## Sr2Ag4ZnIn3 (P-4m2, No. 115)
r2SCAN results
Im ε_inter at ħω = 3 eV: 3.5
Im ε_inter at ħω = 5 eV: 4.1

## Sc6MnGa2 (P-62m, No. 189)
r2SCAN results
Im ε_inter at ħω = 0.5 eV: 33
Im ε_inter at ħω = 0.75 eV: 32
Im ε_inter at ħω = 1 eV: 36
Im ε_inter at ħω = 1.25 eV: 25
Im ε_inter at ħω = 1.5 eV: 19
Im ε_inter at ħω = 2 eV: 12

## ScZr4N4 (I4/m, No. 87)
r2SCAN results
Im ε_inter at ħω = 0.5 eV: 63
Im ε_inter at ħω = 0.75 eV: 45
Im ε_inter at ħω = 1 eV: 38
Im ε_inter at ħω = 1.25 eV: 27
Im ε_inter at ħω = 1.5 eV: 25
Im ε_inter at ħω = 2 eV: 20

## Ta2AuC (R-3m, No. 166)
r2SCAN results
Im ε_inter at ħω = 3 eV: 16
Im ε_inter at ħω = 5 eV: 9.5

## V3Co3Ga2 (Pn-3m, No. 224)
r2SCAN results
Im ε_inter at ħω = 3 eV: 19
Im ε_inter at ħω = 5 eV: 8.0

## Mg2Pd2Ga3 (C2/m)
r2SCAN results
Im ε_inter at ħω = 0.5 eV: 57
Im ε_inter at ħω = 0.75 eV: 38
Im ε_inter at ħω = 1 eV: 35
Im ε_inter at ħω = 1.25 eV: 30
Im ε_inter at ħω = 1.5 eV: 26
Im ε_inter at ħω = 2 eV: 20

## YMnCuGe2 (I-4m2)
r2SCAN results
Im ε_inter at ħω = 0.5 eV: 16
Im ε_inter at ħω = 0.75 eV: 26
Im ε_inter at ħω = 1 eV: 28
Im ε_inter at ħω = 1.25 eV: 25
Im ε_inter at ħω = 1.5 eV: 21
Im ε_inter at ħω = 2 eV: 17

## La6Pd5Ag (Immm, No. 71)
r2SCAN results
Im ε_inter at ħω = 3 eV: 8.5
Im ε_inter at ħω = 5 eV: 8.7

## La4MgZn2Al (R-3m, No. 166)
r2SCAN results
Im ε_inter at ħω = 3 eV: 11
Im ε_inter at ħω = 5 eV: 4.2

## Ba3Pd4P4 (C2/m, No. 12)
r2SCAN results
Im ε_inter at ħω = 0.5 eV: 34
Im ε_inter at ħω = 0.75 eV: 25
Im ε_inter at ħω = 1 eV: 17
Im ε_inter at ħω = 1.25 eV: 15
Im ε_inter at ħω = 1.5 eV: 9.6
Im ε_inter at ħω = 2 eV: 7.2

## Mg4PdZn3 (P4/mmm, No. 123)
r2SCAN results
Im ε_inter at ħω = 3 eV: 6.7
Im ε_inter at ħω = 5 eV: 2.0

## Ca5LaMg6 (Immm, No. 71)
r2SCAN results
Im ε_inter at ħω = 3 eV: 6.9
Im ε_inter at ħω = 5 eV: 2.3

## La2Rh3AuAs4 (P-4m2, No. 115)
r2SCAN results
Im ε_inter at ħω = 0.5 eV: 51
Im ε_inter at ħω = 0.75 eV: 30
Im ε_inter at ħω = 1 eV: 23
Im ε_inter at ħω = 1.25 eV: 24
Im ε_inter at ħω = 1.5 eV: 20
Im ε_inter at ħω = 2 eV: 12

## Pd5AgAs (P4/mmm, No. 123)
r2SCAN results
Im ε_inter at ħω = 3 eV: 12
Im ε_inter at ħω = 5 eV: 4.6

## La4C2Br5 (Immm)
r²SCAN+rVV10 results
Im ε_inter at ħω = 0.5 eV: 6.4
Im ε_inter at ħω = 0.75 eV: 0.72
Im ε_inter at ħω = 1 eV: 0.67
Im ε_inter at ħω = 1.25 eV: 1.1
Im ε_inter at ħω = 1.5 eV: 2.3
Im ε_inter at ħω = 2 eV: 3.3

## tin monosulfide (Amm2, No. 38)
r²SCAN+rVV10 results
Im ε_inter at ħω = 0.5 eV: 0.12
Im ε_inter at ħω = 0.75 eV: 1.5
Im ε_inter at ħω = 1 eV: 1.9
Im ε_inter at ħω = 1.25 eV: 2.4
Im ε_inter at ħω = 1.5 eV: 3.3
Im ε_inter at ħω = 2 eV: 13

## ordered SrIn1.5Al0.5 (Cm, No. 8)
r2SCAN results
Im ε_inter at ħω = 0.5 eV: 27
Im ε_inter at ħω = 0.75 eV: 27
Im ε_inter at ħω = 1 eV: 29
Im ε_inter at ħω = 1.25 eV: 27
Im ε_inter at ħω = 1.5 eV: 26
Im ε_inter at ħω = 2 eV: 31

## MoCrPt6 (P4/mmm, No. 123)
r2SCAN results
Im ε_inter at ħω = 0.5 eV: 96
Im ε_inter at ħω = 0.75 eV: 114
Im ε_inter at ħω = 1 eV: 67
Im ε_inter at ħω = 1.25 eV: 47
Im ε_inter at ħω = 1.5 eV: 38
Im ε_inter at ħω = 2 eV: 30

## Sr2Zn3In (Fmmm, No. 69)
r2SCAN results
Im ε_inter at ħω = 3 eV: 5.7
Im ε_inter at ħω = 5 eV: 3.7

## Hf3RhCu2Al3 (P-62m, No. 189)
r2SCAN results
Im ε_inter at ħω = 0.5 eV: 40
Im ε_inter at ħω = 0.75 eV: 32
Im ε_inter at ħω = 1 eV: 29
Im ε_inter at ħω = 1.25 eV: 30
Im ε_inter at ħω = 1.5 eV: 23
Im ε_inter at ħω = 2 eV: 19

## LaPt (Cmcm)
r2SCAN results
Im ε_inter at ħω = 3 eV: 15
Im ε_inter at ħω = 5 eV: 9.1

## ordered Sr0.5Ca0.5GaSi (P63/mmc, No. 194)
r2SCAN results
Im ε_inter at ħω = 0.5 eV: 4.6
Im ε_inter at ħω = 0.75 eV: 32
Im ε_inter at ħω = 1 eV: 15
Im ε_inter at ħω = 1.25 eV: 8.6
Im ε_inter at ħω = 1.5 eV: 8.5
Im ε_inter at ħω = 2 eV: 11

## La2Mn3Cu9As7 (P-6)
r2SCAN results
Im ε_inter at ħω = 3 eV: 16
Im ε_inter at ħω = 5 eV: 8.2

## TaRh2Au (Pmmn, No. 59)
r2SCAN results
Im ε_inter at ħω = 3 eV: 24
Im ε_inter at ħω = 5 eV: 11

## CaYAl (P63/mmc, No. 194)
r2SCAN results
Im ε_inter at ħω = 0.5 eV: 25
Im ε_inter at ħω = 0.75 eV: 28
Im ε_inter at ħω = 1 eV: 34
Im ε_inter at ħω = 1.25 eV: 45
Im ε_inter at ħω = 1.5 eV: 26
Im ε_inter at ħω = 2 eV: 16

## Mg3Ni4P4 (Immm, No. 71)
r2SCAN results
Im ε_inter at ħω = 3 eV: 10
Im ε_inter at ħω = 5 eV: 8.7

## Y6SnBi2Te3 (C2/m)
r²SCAN+rVV10 results
Im ε_inter at ħω = 3 eV: 9.6
Im ε_inter at ħω = 5 eV: 9.3

## spinel titanium disulfide
r2SCAN results
Im ε_inter at ħω = 3 eV: 5.3
Im ε_inter at ħω = 5 eV: 9.4

## CaY6Te8 (Fm-3m, No. 225)
r²SCAN+rVV10 results
Im ε_inter at ħω = 0.5 eV: 1.9
Im ε_inter at ħω = 0.75 eV: 1.5
Im ε_inter at ħω = 1 eV: 5.5
Im ε_inter at ħω = 1.25 eV: 2.7
Im ε_inter at ħω = 1.5 eV: 1.7
Im ε_inter at ħω = 2 eV: 1.2

## Ti6C4Sb (Cmcm)
r2SCAN results
Im ε_inter at ħω = 3 eV: 15
Im ε_inter at ħω = 5 eV: 10

## HfMn2 (R-3m)
r2SCAN results
Im ε_inter at ħω = 3 eV: 17
Im ε_inter at ħω = 5 eV: 8.9

## V2MoCr (F-43m)
r2SCAN results
Im ε_inter at ħω = 0.5 eV: 66
Im ε_inter at ħω = 0.75 eV: 32
Im ε_inter at ħω = 1 eV: 31
Im ε_inter at ħω = 1.25 eV: 32
Im ε_inter at ħω = 1.5 eV: 29
Im ε_inter at ħω = 2 eV: 33